[DFT (r2SCAN)] TiIr4Zn2Sn in P4/mmm: CIELAB lightness L* = 78, a* (CIELAB colour) = -2, CIE b* = 1, chroma (C*_ab) = 2
[r2SCAN+rVV10] Ni2RhTe3 in P21/m, #11: Ni 3d PDOS per atom integrated over occupied states = 8.9, Ni 3d-band center vs. E_F (occupied states) = -2.17 eV, Rh 4d PDOS per atom integrated over occupied states = 8.3, Rh 4d-band center vs. E_F (occupied states) = -2.86 eV, Te 5s PDOS per atom integrated over occupied states = 1.8, Te 5s-band center vs. E_F (occupied states) = -11.99 eV
[TASK] InTaF6 in R-3m, #166 (remark: doubtful): electron effective mass m* = 5.35 m_e
[r2SCAN with HSE06 band edges] gahnite (ZnAl2O4), Zn(Al) defect (remark: further charges may be stable): number of singly occupied orbitals in the 0 charge state = 1, number of singly occupied orbitals in the -1 charge state = 0.00
[DFT (r2SCAN)] Sr2BiAlS5 in Cmc21, #36, 600 K: κ_L ∥ a (within one 100 nm grain) = 1.3 W/m·K, b-axis lattice thermal conductivity of a single 100 nm grain = 0.48 W/m·K, lattice thermal conductivity along the c axis within a single 100 nm grain = 0.50 W/m·K
[DFT (r2SCAN)] Ba2PdCuAl4 in Amm2, #38: ρλ figure of merit along the worst transport axis = 27.4 ×10⁻¹⁶ Ω m²
[DFT (r2SCAN)] TlY(SeO4)2 in C2/m: electron effective mass along [010] = 0.60 m_e, electron effective mass at 13° from [10−1] = 0.91 m_e, electron effective mass at 17° from [101] = 1.7 m_e
[PBEsol+DMFT] VPdN2 in I-42d, #122: largest long-lived d-shell local moment in the paramagnetic state = 0.161 μB, largest equal-time local magnetic moment of any d shell = 1.557 μB, quasiparticle mass enhancement factor m*/m_b = 1.229
[DFT (r2SCAN)] Zr2Ni3AuAl2 in P3m1: plasma frequency ω_p = 3.33 eV, Fermi velocity v_F (rms) = 4.86 ×10⁵ m/s, ρ_0λ product = 22.3 ×10⁻¹⁶ Ω m², ω_p,min = 1.65 eV, maximum plasma frequency = 3.91 eV, resistivity × MFP along the best axis = 16.4 ×10⁻¹⁶ Ω m²
[hybrid DFT (HSE06)] (0001) TlYTe2 surface in R-3m, #166, top layer half a layer of Tl, then Te, from the bulk band edges: valence band maximum below the vacuum level = 3.35 eV
[DFT (r2SCAN)] PtCu3Zn in C2/m, #12: Pt 5d PDOS per atom integrated over occupied states = 9.3, Pt 5d-band center vs. E_F (occupied states) = -3.43 eV, Cu 3d PDOS per atom integrated over occupied states = 9.8, Cu 3d-band center vs. E_F (occupied states) = -2.93 eV, Zn 3d PDOS per atom integrated over occupied states = 10, Zn 3d-band center vs. E_F (occupied states) = -7.62 eV
[r2SCAN+rVV10] Cs5In(P2Se6)2 in P42/m, #84: E_f = -0.84 eV per atom
[PET-OMat-S (machine-learned potential)] NiCuTe in F-43m, #216, under biaxial strain of -3% in the (001) plane: V/N = 16.7 Å³/atom
[r2SCAN with HSE06 band edges] Ga5P3Se3 in Pmm2, P vacancy, site 1c at 0.5 0 0.75 (remark: further charges may be stable): full width at half maximum of the emission band at 300 K for electron capture at charge 0 = 0.33 eV
[r2SCAN+rVV10 with HSE06 band edges] ML MoSe2 in contact with Cu(100) (remark: this method failed a lab check: a barrier's change between two contacts, against spectra): n-type Schottky barrier height = 0.667 eV, p-type Schottky barrier height = 1.138 eV
[DFT (r2SCAN)] BaSrPd2P2 in P-3m1, #164: Ba 5p PDOS per atom integrated over occupied states = 6.0, Ba 5p-band center vs. E_F (occupied states) = -13.17 eV, Pd 4d PDOS per atom integrated over occupied states = 9.4, Pd 4d-band center vs. E_F (occupied states) = -2.96 eV, P 3p PDOS per atom integrated over occupied states = 4.3, P 3p-band center vs. E_F (occupied states) = -2.50 eV
[r2SCAN+rVV10] PdC in P-3, #147: E_f = 0.07 eV per atom
[r2SCAN+rVV10] Im-3m Ta(110) on Pnma SrV2O6(100): shortest interfacial contact distance = 1.95 angstrom, interfacial dipole shift = -1.35 eV
[DFT (r2SCAN)] ZrNbCo2 in P21/m, #11 (remark: The state that began with all its spins parallel has moments of quite other sizes, and lies 32 meV per spin above this order in r2SCAN, which is far less than in the model. So its spins don't follow the model, and none of these values can be relied on): Néel temperature = 295 K, mean-field ordering temperature = 386 K, Weiss temperature θ_W = -167 K
[HISS] Au8Zn2Al in C2/m: V/N = 16.6 Å³/atom
[r2SCAN+rVV10] C16H22N8NiO10 in P-1, #2: electron effective mass m* = 8.20 m_e
[r2SCAN+rVV10] Cs3Tm2BiTe6 in C2/m: E_f = -1.33 eV per atom
[r2SCAN+rVV10 shifted to the HSE06 gap] CmBr2 in P63/mmc, #194: calculated energy difference ΔE (absorption onset minus band gap) = 0.88 eV, direct absorption edge (α = 10 μm⁻¹) = 2.82 eV, direct absorption coefficient at 589 nm = 0.19 per μm, ideal solar cell efficiency for a 0.5 μm thick absorber with direct absorption only = 12.2 %
[DFT (r2SCAN)] Ta3AuC2 in P63/mmc: electric field gradient V_zz at C = 0.44 ×10²¹ V/m², η of the EFG at C = 0.00
[hybrid DFT (HSE06)] Mg2AgInS4 in Cm, #8, V(Mg)^0 defect (site 2 of 2), 32-atom supercell (remark: doubtful): calculated widest DOS gap near the Fermi level E_F = 1.108 eV, cell spin magnetic moment = 0.500 μB, maximum spin magnetic moment on a single atom = 0.234 μB
[r2SCAN+rVV10] Cs2LiTlBi2 in Ibam, #72: electric field gradient V_zz at Cs = -2.07 ×10²¹ V/m², η of the EFG at Cs = 0.29, magnitude of e²qQ/h at the Cs site = 0.171 MHz, position of the highest-frequency peak in the cesium NQR spectrum = 0.036 MHz, electric field gradient V_zz at Li = -0.06 ×10²¹ V/m², η of the EFG at Li = 0.33
[HSE06+SOC] CaSc2Te4 in P2/m, #10: undoped electrical conductivity over relaxation time along the third principal axis at 300 K = 1.5e-05 ×10¹⁸ per Ω m s, undoped electrical conductivity over relaxation time along the third principal axis at 600 K = 0.0090 ×10¹⁸ per Ω m s, undoped electrical conductivity over relaxation time along the third principal axis at 900 K = 0.11 ×10¹⁸ per Ω m s
[r2SCAN+rVV10] Cs2KAsCl6 in Fm-3m, #225: density-of-states mass of conduction electrons = 1.8 m_e, N_c at 300 K = 6.2e+19 per cm³, energy separation between the two lowest conduction bands = 0.42 eV, valence-band hole effective mass = 2.9 m_e, density of states effective mass of holes = 7.2 m_e, 300 K effective density of valence-band states N_V = 4.9e+20 per cm³
[DFT (r2SCAN)] Sr2CrPt4Ga3 in P-4m2: total magnetic moment per atom = 0.00 μB/atom
[DFT (r2SCAN)] Cu3Te2 in P21/m: total magnetic moment per atom = 0.00 μB/atom
[DFT (r2SCAN)] Ca7In3N2 in Cmmm: intensity reflection coefficient at 450 nm = 36 %, intensity reflection coefficient at 550 nm = 40 %, intensity reflection coefficient at 633 nm = 33 %, intensity reflection coefficient at 650 nm = 34 %
[r2SCAN+U] Rb2NpZrO6 in Fm-3m: Np-projected spin moment magnitude from a calculation with spin-orbit coupling = 0.99 μB